r2SCAN with HSE06 band edges predicts that a nitrogen vacancy in layered hexagonal MgMoN₂ (in the growth that favours it most) has a formation energy (charge +1, Fermi level at VBM) of 1.27 eV, a formation energy (charge 0, Fermi level at VBM) of 1.53 eV, a formation energy (charge -1, Fermi level at VBM) of 2.19 eV, a formation energy (charge -2, Fermi level at VBM) of 3.73 eV and a formation energy (charge -3, Fermi level at VBM) of 5.60 eV.

r2SCAN with HSE06 band edges predicts that interstitial oxygen in Sc₂WO₆ in P4₂/mnm (in the growth that favours it most) (remark: further charges may be stable) has a formation energy (charge 0, Fermi level at VBM) of 2.65 eV, a formation energy (charge -1, Fermi level at VBM) of 5.08 eV and a formation energy (charge -2, Fermi level at VBM) of 6.60 eV.

r2SCAN with HSE06 band edges gives interstitial vanadium in brannerite-type MgV₂O₆ (in the growth that favours it most) a formation energy (charge +5, Fermi level at VBM) of -8.03 eV, a formation energy (charge +2, Fermi level at VBM) of -2.62 eV and a formation energy (charge 0, Fermi level at VBM) of 3.50 eV.

r2SCAN with HSE06 band edges predicts that an oxygen vacancy in Sr₃GeO₅ in P4/ncc (site 4c at 0.25 0.25 0.29, in the growth that favours it most) (remark: further charges may be stable) has a formation energy (charge +2, Fermi level at VBM) of -4.26 eV, a formation energy (charge +1, Fermi level at VBM) of -1.37 eV and a formation energy (charge 0, Fermi level at VBM) of 2.72 eV.